According to DFT-r2SCAN, trigonal Cu2LiK3F9 (space group P-3m1) has a largest spin magnetic moment in an atom-centered sphere of 0.98 μB.
According to DFT-r2SCAN, tetragonal CoScBC (space group P4/nmm) has a largest spin magnetic moment in an atom-centered sphere of 1.34 μB.
At the r2SCAN+rVV10 level, monoclinic ULa2Rb2Se6 (space group C2/m) shows a largest spin magnetic moment in an atom-centered sphere of 2.00 μB.
At the DFT-r2SCAN level, monoclinic HfNiON (space group P2_1/m) shows a largest spin magnetic moment in an atom-centered sphere of 0.30 μB.